Computed values

When the Mössbauer hyperfine parameters of 121Sb in Ba2GaSbO in P2_1/m is calculated with r2SCAN+rVV10, the Sb isomer shift relative to InSb is 0.87 mm/s, the Mössbauer quadrupole coupling of antimony is 7.50 mm/s, the electric field gradient (EFG) Vzz at antimony nuclei is -17.1 ×10²¹ V/m² and the (Vxx − Vyy)/Vzz at the Sb site is 0.37.

We ran DFT (r2SCAN) on CaMn6P4 in P-6m2 and found that its absorptive part of the interband relative permittivity at 3 eV is 12 and its absorptive part of the interband relative permittivity at 5 eV is 8.1.

We ran DFT (r2SCAN) on CoNi2Ga6 in P-3m1 and found that its mean Bader charge on cobalt atoms is -0.59 e, its mean Bader charge on nickel atoms is -0.64 e and its mean Bader charge on gallium atoms is 0.31 e.

We ran HSE06 + spin-orbit coupling on hole transport in ScI3 in R-3 and found that its absolute Seebeck coefficient S(T = 900 K) at doping level N = 1e+18 cm⁻³ is 678 μV K⁻¹, its absolute Seebeck coefficient S(T = 900 K) at doping level N = 1e+19 cm⁻³ is 479 μV K⁻¹, its absolute Seebeck coefficient S(T = 900 K) at doping level N = 1e+20 cm⁻³ is 284 μV K⁻¹ and its absolute Seebeck coefficient S(T = 900 K) at doping level N = 1e+21 cm⁻³ is 104 μV K⁻¹.

We ran HISS on Fe2BP3O12 in P6_3/m (r2SCAN+U relaxed structure) and found that its calculated Eg is 5.13 eV.

We ran DFT (r2SCAN) on Na2CdF4 in Pbam and found that its average Bader volume per Na atom is 8.4 Å³, its average Bader volume per Cd atom is 14.1 Å³ and its average Bader volume per F atom is 15.7 Å³.

We ran r2SCAN with HSE06 band edges on fluorine incorporated on the oxygen sublattice (F_O) in BaAg2O2 in I4_1/amd and found that its zero-phonon line (ZPL) for hole capture at q = 0 is 2.08 eV, its lattice reorganization energy λ (h⁺ capture, initial q = 0) is 0.75 eV, its mean phonon energy ħω for hole capture at q = 0 is 24 meV, its classical energy barrier for hole capture by multiphonon emission at charge 0 is 0.60 eV, its photoluminescence peak energy for radiative recombination of a valence-band hole with the defect in charge state 0 is 1.34 eV and its PL FWHM (300 K, hole capture, initial charge 0) is 0.48 eV.

When Fe2Pd2Pt in Immm is calculated with r2SCAN + spin-orbit coupling, the Pt orbital magnetic moment (spin quantization axis along a) is 0.096 μB.